{"formula": "CoAu2CuSn4", "sg": "P3m1", "case": "(11-20) surface, 8.2 Å film", "xc": "HSE06", "workfunction [eV]": 4.49}
{"formula": "CHfSeZr", "sg": "P-3m1", "xc": "r2SCAN", "per-atom electron population of the occupied Hf(5d) states": 3.0, "per-atom electron population of the occupied Zr(4d) states": 2.9, "EF-referenced center of mass of the occupied Zr 4d partial DOS [eV]": -3.49, "per-atom electron population of the occupied C(2p) states": 3.3, "EF-referenced center of mass of the occupied C 2p partial DOS [eV]": -3.78, "per-atom electron population of the occupied Se(4p) states": 4.5}
{"formula": "AlGa4Pd3Sr2", "sg": "P-4m2", "xc": "r2SCAN", "electric field gradient Vzz at Sr [×10²¹ V/m²]": 2.59, "asymmetry parameter of the electric field gradient at Sr": 0.25, "magnitude of CQ(Sr) [MHz]": 19.1, "position of the highest-frequency peak in the strontium NQR spectrum [MHz]": 3.16, "electric field gradient Vzz at Al [×10²¹ V/m²]": -0.97, "asymmetry parameter of the electric field gradient at Al": 0.00}
{"formula": "amorphous Ga16Si18As6Te60 (at.%)", "xc": "r2SCAN+rVV10", "remark": "a learned potential made the glass", "dens. [g/cm³]": 4.789, "Young's modulus [GPa]": 21.141, "average atomic coordination": 2.893, "mean nearest-neighbour bond distance [Å]": 2.585, "formation energy E_f [eV/atom]": -0.087}
{"formula": "Cl6Fr2Tc", "sg": "Fm-3m", "xc": "r2SCAN+rVV10", "E_form [eV/atom]": -1.76}
{"formula": "Al2S3SeZn", "sg": "P1", "case": "n-type carriers", "xc": "r2SCAN with spin–orbit coupling", "Seebeck coefficient α for a doping density of 1e+18/cm³ at 900 K [μV/K]": -608, "Seebeck coefficient α for a doping density of 1e+19/cm³ at 900 K [μV/K]": -412, "Seebeck coefficient α for a doping density of 1e+20/cm³ at 900 K [μV/K]": -234, "Seebeck coefficient α for a doping density of 1e+21/cm³ at 900 K [μV/K]": -101}
{"formula": "cubic yttria", "case": "Hf-N pair (Hf(Y)–N(O))", "xc": "HSE06", "remark": "Hf_Y–N_O(+5) may not be converged; shallow levels aren't counted", "maximum stable charge [e]": 5}
{"formula": "Ga3Pt2", "sg": "P-3m1", "xc": "r2SCAN", "rms vibrational amplitude of platinum in the c direction at 298 K [Å]": 0.082, "rms vibrational amplitude of platinum in a direction perpendicular to c at 298 K [Å]": 0.087, "rms vibrational amplitude of gallium in the c direction at 298 K [Å]": 0.096, "rms vibrational amplitude of gallium in a direction perpendicular to c at 298 K [Å]": 0.090}
{"formula": "TiSb2 (titanium diantimonide)", "sg": "I4/mcm", "xc": "r2SCAN with spin–orbit coupling", "remark": "The undoped crystal's own electrons and holes change the coefficient by 10 μV/K or more up to 10²¹ per cm³ at 300 K, up to 10²¹ at 600 K and up to 10²¹ at 900 K, and the second set's often at heavier doping and lower temperature too. Those values, of which some even have their sign reversed, hang on the overlap, and on giving electrons and holes the same relaxation time. HSE06 gives these bands no gap", "intrinsic Saa(300 K) [μV/K]": -10, "intrinsic Saa(600 K) [μV/K]": -14, "intrinsic Saa(900 K) [μV/K]": -9, "Sc (undoped, 300 K) [μV/K]": -41, "Sc (undoped, 600 K) [μV/K]": -49, "Sc (undoped, 900 K) [μV/K]": -23}
{"formula": "Au4Ba2In3Zn", "sg": "P-4m2", "xc": "r2SCAN", "electric field gradient Vzz at Ba [×10²¹ V/m²]": 1.75, "asymmetry parameter of the electric field gradient at Ba": 0.32, "magnitude of CQ(Ba) [MHz]": 9.98, "position of the highest-frequency peak in the barium NQR spectrum [MHz]": 5.07, "electric field gradient Vzz at Zn [×10²¹ V/m²]": 4.91, "asymmetry parameter of the electric field gradient at Zn": 0.00}
{"formula": "huntite-type erbium aluminum borate", "xc": "r2SCAN", "per-atom electron population of the occupied O(2p) states": 5.0, "mean energy of the filled oxygen 2p states measured from the valence band edge [eV]": -2.96}
{"formula": "spinel zinc thioaluminate", "case": "N-for-S substitution (N(S)), in the growth that favours it most", "xc": "r2SCAN with HSE06 band edges", "remark": "further charges may be stable", "charge-state +1 formation energy (EF at the VB maximum) [eV]": 2.75, "charge-state 0 formation energy (EF at the VB maximum) [eV]": 3.04, "charge-state -1 formation energy (EF at the VB maximum) [eV]": 3.74}
{"formula": "WSeS on MoTeS", "xc": "r2SCAN+rVV10", "E_bind [meV Å⁻²]": 17.7, "interlayer spacing [Å]": 3.38, "dipole-induced potential step at the interface [eV]": -0.0515}
{"formula": "In3N2P", "sg": "Cc", "case": "neutral antisite N on the P sublattice (N(P)), 36-atom cell, from the pure elements", "xc": "LDA", "remark": "doubtful: it includes the strain energy of another functional's geometry", "E_form [eV]": 0.39}
{"formula": "MoO3 (molybdenum(VI) oxide)", "sg": "Pc", "xc": "r2SCAN", "NLO coefficient d_powder [pm/V]": 10.3, "maximum SHG coefficient d for parallel pump and harmonic polarizations [pm/V]": 12.8, "nonlinear optical Miller delta δM [pm/V]": 0.111}
{"formula": "wurtzite AlN", "sg": "P63mc", "case": "Ge on Al's site next to Zr on Al's site", "xc": "PBE0", "association energy (Ge(Al)^{+} + Zr(Al)^{+} → (Ge(Al)-Zr(Al))^{2+}, positive means attraction) [eV]": -0.56, "association energy (Ge(Al)^{-} + Zr(Al)^{+} → (Ge(Al)-Zr(Al))^{0}, positive means attraction) [eV]": 1.20, "association energy (Ge(Al)^{-} + Zr(Al)^{0} → (Ge(Al)-Zr(Al))^{-}, positive means attraction) [eV]": 1.30}